[DFT-PBEsol] GaCuTa4 in I422, Co on the Cu site, 1 of 4 replaced: DOS near E_F (about ±0.4 eV) = 0.763 states/eV per atom
[vdW-DF-cx] GaV in Cmmm: DOS near E_F (about ±0.2 eV) = 0.724 states/eV per atom, Fermi velocity averaged over the Fermi surface = 3.978 10⁵ m/s, G_H = 59.90 GPa, polycrystalline Young's modulus (Hill) = 159.5 GPa, Poisson's ratio ν_H in the Hill approximation = 0.332, speed of sound (longitudinal, polycrystalline) = 5.716 km/s
[r2SCAN with HSE06 band edges] Si2CN4 in Aea2, vacancy on the N sublattice, Wyckoff position 8b at (0.03, 0.09, 0.06) (remark: further charges may be stable): number of unpaired electrons (q = +1) = 0.00, number of unpaired electrons (q = 0) = 1, number of unpaired electrons (q = -1) = 0.00
[DFT-r2SCAN] CuPd14W in P4/mmm: ħω_p (intraband, unscreened) = 3.88 eV, unscreened plasma energy (minimum over polarisation directions) = 3.33 eV, ħω of the lowest plasmon = 8.12 eV, localised surface plasmon Q factor (−ε_1/ε_2) for 633 nm light = 0.69, solar absorptivity of the opaque material = 28 %, daylight transmission at 10 nm thickness = 18 %
[DFT-r2SCAN] V3GaNiSe8 in R3m, at T = 300 K: percentage ratio of third-order to harmonic forces under classical thermal sampling = 18, four-phonon percentage of the total scattering rate of heat-carrying phonons = 6, Wigner coherence term as a percentage of total κ_L = 5
[MACE-MPA-0 (machine-learned potential)] RhCaSiN in P4/nmm: average volume per atom = 15.7 Å³/atom
[derived from HSE06, and from the study of self-trapping (r2SCAN, with the carrier's self-interaction removed), with any spin-orbit correction] trisodium vanadate in Pnma: calculated electron polaron level relative to the valence band maximum, with any spin-orbit correction to E_g = 3.40 eV
[HSE06@PBE] Al4Ga2P5As in Cm, +3% (001) biaxial strain, out-of-plane dimension fixed: calculated energy band gap = 2.13 eV
[DFT-r2SCAN] HfO2 in Pca21, La on Hf's site next to Zr on Hf's site: binding energy of the complex (> 0 is attractive) for (La_Hf–Zr_Hf)^× from La_Hf^× + Zr_Hf^× = 0.00 eV, binding energy of the complex (> 0 is attractive) for (La_Hf–Zr_Hf)′ from La_Hf′ + Zr_Hf^× = 0.00 eV
[r2SCAN+rVV10 shifted to the HSE06 gap] PbAlBaH in P3m1: refractive index at 589 nm (E ⊥ c) = 5.34, index of refraction for c-polarized light (589 nm) = 4.21
[r2SCAN+rVV10] scandium sesquisulfide in R-3c, (11-20) in-plane biaxial strain of -0.8%: average volume per atom = 20.8 Å³/atom
[DFT-r2SCAN] Ba3Rh2Ga9 in Immm: Drude plasma frequency = 2.83 eV, rms Fermi velocity ⟨v_F²⟩^(1/2) = 4.43 ×10⁵ m/s, λ × ρ_0 = 29.0 ×10⁻¹⁶ Ω m², lowest plasma frequency ω_p = 1.92 eV, maximum Drude plasma frequency = 3.65 eV, electrical resistivity times electron mean free path (ρ·λ) for transport along the best axis = 19.0 ×10⁻¹⁶ Ω m²
[r2SCAN+U] Sr3NiPtO6 in R-3c: Ni quadrupolar coupling magnitude = 20.2 MHz, highest NQR transition frequency for Ni = 10.1 MHz, V_zz(O) = 10.1 ×10²¹ V/m², η_Q(O) = 0.54, O quadrupolar coupling magnitude = 6.26 MHz, highest NQR transition frequency for O = 1.79 MHz
[DFT-HSE06] La5NS4 in I4/mmm, (110)-oriented surface, 8.6 Å thick layer (remark: doubtful: it includes the strain energy of another functional's geometry): specific surface energy = 0.47 J m⁻²
[DFT-r2SCAN] Zr6As2S in C2/m: shear modulus = 57.1 GPa, modulus of elasticity = 149 GPa, Poisson's ratio (μ) = 0.31, crystal density = 6.70 g/cc, B = 125 GPa, Ranganathan–Ostoja-Starzewski anisotropy index = 1.6
[DFT-HSE06] Mg2K3F7 in I4/mmm, (001) in-plane biaxial strain of -1%: calculated energy band gap = 9.14 eV
[WC] Mg3PI3 in Pm: average volume per atom = 34.4 Å³/atom
[RPBE] stannite-type SnHgCu2Te4, (001)-oriented surface (remark: relaxed again to a volume 10% larger than its try's): H adsorption energy (RPBE) = 0.96 eV, RPBE-calculated adsorption energy E_ads for OH = 1.28 eV, ΔE_H* − ΔE_OH* from RPBE = -0.33 eV
[DFT-r2SCAN] AlNb3B8 in P6/mmm: E_f = -0.57 eV atom⁻¹
[r2SCAN+rVV10] Ru(0001) on KBr(001) (rock salt structure): separation between the metal and substrate slabs = 2.87 angstrom
[DFT-HSE06] RbCrCl3 in P-1: high-frequency dielectric constant ε_∞ = 2.87, refractive index = 1.69, optical birefringence = 0.084, sub-bandgap reflectance = 0.066, electronic polarizability = 11.9 Å³ per formula unit
[DFT-r2SCAN] SnPd2CaSb in P4/nmm: calcium 3d density of states at the Fermi energy per eV per calcium atom = 0.36, palladium 4d density of states at the Fermi energy per eV per palladium atom = 0.32, tin 5s density of states at the Fermi energy per eV per tin atom = 0.087, tin 5p density of states at the Fermi energy per eV per tin atom = 0.37, antimony 5s density of states at the Fermi energy per eV per antimony atom = 0.041, antimony 5p density of states at the Fermi energy per eV per antimony atom = 0.68
[r2SCAN+rVV10] LiTlCdTe2 in C2/m: E_f = -0.64 eV atom⁻¹
[DFT-HSE06] Ti2O(PO4)2·H2O in P21: calculated E_g^dir = 4.71 eV, calculated band gap including spin-orbit coupling = 4.66 eV
[HSE06+SOC] Sn2As2Te5 in P-3m1, free holes: Seebeck coefficient at 300 K and a carrier concentration of 1e+18 cm⁻³ = 341 μV K⁻¹, Seebeck coefficient at 300 K and a carrier concentration of 1e+19 cm⁻³ = 269 μV K⁻¹, Seebeck coefficient at 300 K and a carrier concentration of 1e+20 cm⁻³ = 104 μV K⁻¹, Seebeck coefficient at 300 K and a carrier concentration of 1e+21 cm⁻³ = 35 μV K⁻¹
[DFT (LDA)] CrIBr2 in C2, no spin: calculated energy band gap = 0.00 eV
[DFT-r2SCAN] ZnCu2Ni in I-4m2: real part of the dielectric constant at a wavelength of 633 nm = -8.9, imaginary dielectric function ε_2(633 nm) = 24
[DFT-r2SCAN] khatyrkite (copper dialuminide), (101)-oriented surface, Al-terminated, with Cu beneath: scalar surface stress ½ Tr f (positive if tensile) = 1.2 N/m
[r2SCAN+rVV10] NaGaGeTe3 in Cmcm: gallium 4s density of states at the Fermi energy per eV per gallium atom = 0.022, gallium 4p density of states at the Fermi energy per eV per gallium atom = 0.009, germanium 4s density of states at the Fermi energy per eV per germanium atom = 0.024, germanium 4p density of states at the Fermi energy per eV per germanium atom = 0.033, tellurium 5s density of states at the Fermi energy per eV per tellurium atom = 0.00, tellurium 5p density of states at the Fermi energy per eV per tellurium atom = 0.032
[DFT-r2SCAN] CuBa2TeO6 in I4/mmm: magnetic moment per atom = 0.00 Bohr magnetons per atom
[DFT-PBEsol] Pd2Se3 in R-3c: calculated energy band gap = 0.00 eV
[DFT-r2SCAN] Tc2NbZr in P4/mmm: Zr 4d electron count per atom (filled states) = 3.0, zirconium 4d band centre (filled states only, Fermi level at zero) = -2.12 eV, Nb 4d electron count per atom (filled states) = 4.1, niobium 4d band centre (filled states only, Fermi level at zero) = -2.53 eV, Tc 4d electron count per atom (filled states) = 6.2, technetium 4d band centre (filled states only, Fermi level at zero) = -2.04 eV